First-principles data

CsNa2As [R3m]; MACE-MPA-0 (machine-learned potential); cell volume (hexagonal axes, Z = 3): 446.0 Å³
LiYSiO4 [Cc]; DFT-r2SCAN; cell volume: 309.7 Å³; number of formula units Z: 4
Ir4Ge3Sb6Te3 [R-3]; DFT-r2SCAN; cell volume (hexagonal axes, 96 atoms): 2323 Å³
SbSeCl [C2/m]; DFT (LDA); cell volume (Z = 4): 316.8 Å³
KLiSe [P4/nmm]; WC; cell volume (6 atoms): 144.0 Å³
Pd3CuZn [Cmcm]; DFT-PBEsol; cell volume (20 atoms): 271.5 Å³
Zr2TiAl3 [P63/mmc]; DFT-r2SCAN; cell volume (Z = 2): 220.8 Å³
KMnGeO4 [Pnma]; r²SCAN+U+rVV10; cell volume (28 atoms): 345.8 Å³
Y3AlN4 [R3m]; HISS; cell volume (hexagonal axes, Z = 3): 386.9 Å³
Rb2Mg(CO3)2 [R-3m]; DFT-r2SCAN; cell volume (hexagonal axes, Z = 3): 432.6 Å³
MgHgCrF6 [P42nm]; PBE+U; cell volume: 250.9 Å³; number of formula units Z: 2; volume per atom: 13.94 Å³
In4As3Sb [Cm]; DFT-PBE; cell volume (16 atoms): 505.6 Å³
VAl4 [I4/m]; DFT-r2SCAN; cell volume: 148.9 Å³; number of formula units Z: 2
La2Rh4CuBi3 [P-4m2]; DFT-r2SCAN; cell volume: 219.8 Å³; number of formula units Z: 1
BaMn2Bi2 [I4/mmm]; DFT-r2SCAN; cell volume: 300.0 Å³; number of atoms in the cell: 10
NiB12H12 [C2/c]; r²SCAN+rVV10; cell volume (100 atoms): 924.0 Å³
LaPo [Fm-3m]; optB88-vdW; cell volume (Z = 4): 291.5 Å³; volume per atom: 36.44 Å³
WMo2Cr [P4mm]; DFT-r2SCAN; cell volume (4 atoms): 58.76 Å³; volume per atom: 14.69 Å³
monoclinic Ga2S3 [Cc]; PET-OMat-S (machine-learned potential); cell volume: 458.4 Å³; number of atoms in the cell: 20
NbWMo2Se8 [P-6m2]; r²SCAN+rVV10; cell volume (Z = 1): 253.0 Å³
TiMo3Se6Te2 [Imm2]; rev-vdW-DF2; cell volume (Z = 2): 526.1 Å³
Sr2AgAs [Amm2]; r²SCAN+rVV10; cell volume (Z = 2): 231.9 Å³; volume per atom: 28.99 Å³
ordered CoGe0.25Si0.75 [R3]; DFT-PBEsol; cell volume (hexagonal axes, 24 atoms): 261.9 Å³
In [I4/mmm]; LAK; cell volume: 58.18 Å³; number of atoms in the cell: 2
Rb2TeBr4I2 [I4/m]; PET-OMat-S (machine-learned potential); cell volume: 757.1 Å³; number of atoms in the cell: 18; volume per atom: 42.06 Å³
NiInSn [Ima2]; PET-OMat-S (machine-learned potential); cell volume (12 atoms): 228.2 Å³
YSc3B8 [P6/mmm]; MACE-MPA-0 (machine-learned potential); cell volume: 125.6 Å³; number of formula units Z: 1
Ba3In2P4 [C2/m]; DFT-HSE06; cell volume (Z = 2): 538.9 Å³
L12 Cu3Pt; MEAM (force field); cell volume (Z = 1): 50.87 Å³
ZrWO4 [C2/m]; DFT-r2SCAN; cell volume: 278.9 Å³; number of atoms in the cell: 24
Ti2Au2AlTl [P-4m2]; HSEsol+SOC; cell volume: 115.0 Å³; number of formula units Z: 1
TaNb [Pm-3m]; DFT-PBE; cell volume: 36.37 Å³; number of atoms in the cell: 2